First-principles data

NaYS2 (space group R-3m) by LDA => conventional cell volume (hexagonal axes, Z = 3) 255.1 Å³
Mn₂Ga₂Si (space group P3̄m1, no. 164) by PBEsol => unit cell volume (5 atoms) 68.94 Å³, volume per atom 13.79 Å³
Ge4SiC3 (space group P3m1) by PET-OMAD-S (machine-learned potential) => unit-cell volume (Z = 1) 111.6 Å³
Ba₁₁BiCu₆W₆O₃₆ (space group P1, no. 1) by HSE06 => unit cell volume 816.0 Å³, number of atoms in the cell 60
CuBe₃ (space group P6₃/mmc, no. 194) by PBE => unit cell volume 71.28 Å³, number of atoms in the cell 8, volume per atom 8.910 Å³
Ca(OH)2 (space group P21/c) by r2SCAN+rVV10 => volume of the unit cell 185.8 Å³, number of formula units Z 4, volume per atom 9.290 Å³
UIrAl (space group P-62m) by N12 => volume of the conventional unit cell 165.7 Å³, number of formula units Z 3, volume per atom 18.41 Å³
MgCdZnTe3 (space group P3m1) by WC => conventional cell volume (6 atoms) 189.8 Å³